DFT results

## Rb2ReO2F4 [Cmc21]
DFT (r2SCAN) results
E_form: -2.55 eV/atom

## potassium trivanadate (KV3O8) [P21/m]
r2SCAN+rVV10 results
E_form: -2.56 eV/atom

## BaPt2O5 [P-3m1]
DFT (r2SCAN) results
E_form: -1.29 eV/atom

## ZrNiAl [Pnma]
DFT (r2SCAN) results
E_form: -0.63 eV/atom